Computed values

With PBE0@PBE, we obtain for GaBP2 [#115] a calculated energy gap of 1.68 eV.
Calculations on Ca3BN3 [#123] with r2SCAN yield a density of 2.82 g/cc, an energy above the convex hull of competing phases of -53 meV/atom and an atomization energy per atom of 5.10 eV per atom.